Computed values

Ba2ZnWO6 (Fm-3m); PBEsol (remark: doubtful); hole mass (harmonic mean over directions) 0.828 m_e